Simulation summary

ScZrSi (scandium zirconium silicide) (space group P31m, no. 157) was studied in r2SCAN-L, where its electronic DOS in a window of about ±0.4 eV centered on the Fermi energy equals 1.059 states/eV per atom.
intermetallic Co3Ni3Cu (space group P6/mmm, no. 191) was studied in r²SCAN, where its largest local moment equals 2.11 Bohr magnetons, its J_s equals 1.13 T, its magnitude of the spin polarisation of the Fermi-level density of states equals 70 % and its lowest energy among non-FM spin configurations, referenced to FM equals 29 meV per magnetic atom.
Within r2SCAN+rVV10 with HSE06 band edges, MgBe2N2 (10-11)/CsPbCl3 (100) is found to have a valence-band edge of MgBe2N2 above that of CsPbCl3 of 0.516 eV and a conduction-band edge of MgBe2N2 above that of CsPbCl3 of 4.39 eV.
Pnma SrV2O6(001) on Cmcm MgTi2O5(001) was studied in r2SCAN+rVV10 with HSE06 band edges, where its valence-band edge of SrV2O6 above that of MgTi2O5 equals -0.27 eV and its conduction-band edge of SrV2O6 above that of MgTi2O5 equals -0.52 eV.
intermetallic BaPtZn (space group P-6m2, no. 187) was studied in r²SCAN, where its elastic modulus c11 equals 100 GPa, its elastic modulus c12 equals 64.2 GPa, its elastic modulus c13 equals 36.2 GPa, its elastic modulus c33 equals 72.3 GPa and its elastic modulus c44 equals 25.3 GPa.
Within r2SCAN + spin-orbit coupling, molybdenum diphosphide (MoP2) (space group Cmc21, no. 36) (remark: The undoped crystal's own electrons and holes change the coefficient by 10 μV/K or more up to 10²¹ per cm³ at 300 K, up to 10²¹ at 600 K and up to 10²¹ at 900 K, and the second set's often at heavier doping and lower temperature too. Those values, of which some even have their sign reversed, hang on the overlap, and on giving electrons and holes the same relaxation time. r2SCAN can close a real gap. HSE06 gives these bands no gap) is found to have a thermoelectric power of the undoped crystal parallel to the a axis at 300 K of 5 uV/K, a thermoelectric power of the undoped crystal parallel to the a axis at 600 K of 7 uV/K, a thermoelectric power of the undoped crystal parallel to the a axis at 900 K of 6 uV/K, a Seebeck coefficient S_b of the undoped material at 300 K of -14 uV/K, a Seebeck coefficient S_b of the undoped material at 600 K of -27 uV/K and a Seebeck coefficient S_b of the undoped material at 900 K of -38 uV/K.
Within r2SCANh, ZnWO3F2 (space group Pmma, no. 51) (spin-restricted) is found to have a formation energy per atom of -2.32 eV atom⁻¹.
Within r²SCAN, a (011)-oriented surface of HfSnO4 (hafnium tin oxide) (space group Pmc21, no. 26) is found to have an E_surf of 0.98 J m⁻².
intermetallic La6RuRh2Pd (space group R3, no. 146) was studied in r²SCAN, where its d_NN(La–Ru) equals 2.81 Å, its d_NN(La–Rh) equals 2.89 Å and its d_NN(La–Pd) equals 2.97 Å.
TaNiGa (space group F-43m) (at 600 K) was studied in r²SCAN, where its wavenumber below which modes carry 50% of the heat in a polycrystal with 100 nm grains equals 92 cm⁻¹ and its wavenumber below which modes carry 90% of the heat in a polycrystal with 100 nm grains equals 159 cm⁻¹.
Al4GeO8 (space group Cmm2, no. 35) was studied in HSE06, where its calculated E_g^dir equals 6.04 eV, its crystallographic density D_x equals 4.30 g/cm³ and its energy relative to the most stable decomposition products equals 68 meV/atom. In experiments on Al4GeO8 (phase not stated), the density is 3.63 g/cm³.
Within PET-OMat-S (machine-learned potential), GaAlP2 (space group I-42d) is found to have a κ_l,avg (300 K) of 38.31 W/(m·K), a κ_lat ⊥ c at 300 K of 39.06 W/(m·K), a lattice contribution to the c-axis thermal conductivity at 300 K of 36.82 W/(m·K) and an average lattice thermal conductivity of the isotopically pure crystal at 300 K of 39.02 W/(m·K).